| Crystal | Symmetry | Functional | Computed separation of the self-trapped hole level from the CBM (any SOC correction included in the gap) [eV] |
|---|---|---|---|
| Pb2SiO6 | C2/c, #15 | derived from HSE06, and from the study of self-trapping (r2SCAN, with the carrier's self-interaction removed), with any spin-orbit correction | 0.15 |